Simulation summary

r²SCAN+rVV10 with HSE06 band edges predicts that the tetragonal Ca4As2O(001)/monoclinic ZrSe3(001) heterojunction has a valence band offset of the film with respect to the substrate of 0.47 eV and a conduction band offset of the film with respect to the substrate of 1.39 eV.
r²SCAN+rVV10 with HSE06 band edges gives the cubic CaS(100)/tetragonal ThOS(001) heterojunction a valence band offset of the film with respect to the substrate of 0.131 eV and a conduction band offset of the film with respect to the substrate of 1.68 eV.
r²SCAN+rVV10 with HSE06 band edges predicts that Pnma SrZnO2(001) on Fd-3m MgAl2O4(111) has a valence band offset of the film with respect to the substrate of 1.49 eV and a conduction band offset of the film with respect to the substrate of -1.93 eV.
r²SCAN+rVV10 with HSE06 band edges predicts that Fm-3m CaO(100) on I41/a HfGeO4(001) has a valence band offset of the film with respect to the substrate of 1.15 eV and a conduction band offset of the film with respect to the substrate of 0.224 eV.